Calculated properties

## NbSe [P-6m2]
r²SCAN+rVV10 results
magnetic moment per formula unit: 0.00 μB

## VTiBr6 [P-31m, no. 162]
rVV10 results
total magnetic moment: 0.00 μB per formula unit

## GaCsO2 [Cm, no. 8]
r2SCAN meta-GGA results
net moment per formula unit: 0.00 μB

## PVO4 [I41/amd, no. 141]
DFT (PBEsol) results
remark: another spin order may be lower
magnetic moment per formula unit: 2.00 μB

## Mn3Nb2Si [R-3m, no. 166]
PBEsol+SOC results
remark: another spin order may be lower
magnetic moment: 2.97 μB per formula unit

## HfScAgSe2S2 [P4122, no. 91]
HSE06 hybrid DFT results
magnetic moment: 0.00 μB per formula unit

## Ba6NpO8 [Fm-3m]
r²SCAN+U results
net magnetic moment: 3.0 μB/formula unit

## AlNi2BiO6 [R3, no. 146]
r²SCAN+U+rVV10 results
magnetic moment: 0.00 μB/formula unit

## CrKO2 [R3m, no. 160]
DFT (PBE) results
net moment per formula unit: 0.00 μB

## MnBr2 [C2/m, no. 12]
MS2 results
net magnetic moment: 0.00 μB per formula unit

## SnIr3La6 [I4/mcm, no. 140]
r2SCAN meta-GGA results
magnetic moment: 0.00 μB per formula unit

## AlTiB4 [Immm, no. 71]
r2SCAN meta-GGA results
total spin moment: 0.00 μB/formula unit